Calculated properties

Calculations on In8Al2As8BiSb [Pm] with PBEsol+D3 (remark: doubtful: it includes the strain energy of another functional's geometry) yield an In4AlAs4Sb–In4AlAs4Bi mixing energy (R3m endmembers as reference) of 0.342 meV per atom.